Computed values

compound, symmetry, theory, result
nickel trialuminide (NiAl₃), Pmmm, SG4, unit cell volume 55.43 Å³; number of formula units Z 1
Rh₅CuGa₄, P4/mmm, DFT-PBEsol, unit cell volume (10 atoms) 133.6 Å³; volume per atom 13.36 Å³
MgSc₃Ru₂, P4/mmm, PET-MAD-S 1.6 (machine-learned potential), unit cell volume (Z = 1) 113.7 Å³; volume per atom 18.95 Å³
Mg₁₄SnTe₁₆, Cm, r²SCAN+rVV10, unit cell volume 2097 Å³; number of atoms in the cell 62; volume per atom 33.83 Å³